At the r2SCAN+rVV10 level, LaBiZnO<sub>4</sub> in P2<sub>1</sub>2<sub>1</sub>2<sub>1</sub>, orthorhombic shows a formation energy per atom of -2.26 eV atom⁻¹.